Computed values

PET-OMat-S (machine-learned potential) predicts that Mn8CrVTi6 [I4/mmm, no. 139] has a conventional cell volume of 410.2 Å³ and a number of formula units Z of 2.

EAM (force field) predicts that Ta [Im-3m] has a conventional cell volume (2 atoms) of 36.02 Å³.

r2SCAN meta-GGA predicts that AgBi3As2Te2 [P-4m2] has a conventional cell volume (8 atoms) of 291.4 Å³.

r²SCAN+U gives Lu2Cu2O7 [Fd-3m] a volume of the conventional unit cell (Z = 8) of 950.4 Å³.

rSCAN predicts that NaKRbP [P63mc, no. 186] has a unit cell volume of 257.7 Å³ and a number of atoms in the cell of 8.

r2SCAN meta-GGA gives V2TaC [P63/mmc, no. 194] a unit cell volume of 101.8 Å³ and a number of atoms in the cell of 8.

r2SCAN meta-GGA gives PbMgCa [Pnma, no. 62] a unit-cell volume (12 atoms) of 332.6 Å³.

MACE-MPA-0 (machine-learned potential) gives LaPt2B2C [I4/mmm] a volume of the unit cell of 164.9 Å³ and a number of atoms in the cell of 12.

DFT (PBEsol) gives Cr2TaMoC4 [Cm] a unit cell volume (Z = 4) of 303.9 Å³ and a volume per atom of 9.496 Å³.

r2SCAN meta-GGA gives Ta18N17 [P-6m2, no. 187] a unit cell volume of 387.4 Å³ and a number of atoms in the cell of 35.

DFT (PBEsol) predicts that HgSn2C3N6 [C2/m, no. 12] has a unit cell volume (24 atoms) of 388.9 Å³ and a volume per atom of 16.20 Å³.

EAM (force field) gives Ni3Fe4 [I4/mmm, no. 139] (remark: doubtful: it relaxed to a cell whose proportions differ from the given one's by over 8%) a conventional cell volume (14 atoms) of 162.3 Å³.

DFT (PBEsol) gives Ru3OsP8 [C2/m, no. 12] a unit-cell volume of 344.5 Å³ and a number of atoms in the cell of 24.

r²SCAN+rVV10 predicts that GaInZnS4 [P21/m, no. 11] has a cell volume of 299.6 Å³, a number of formula units Z of 2 and a volume per atom of 21.40 Å³.

SCAN predicts that fcc Ir [Fm-3m, no. 225] has a unit-cell volume (4 atoms) of 54.32 Å³ and a volume per atom of 13.58 Å³.

PET-OMAD-S+D3(BJ) (machine-learned potential) predicts that Al2PSb [P-4m2, no. 115] has a unit cell volume of 94.93 Å³ and a number of formula units Z of 1.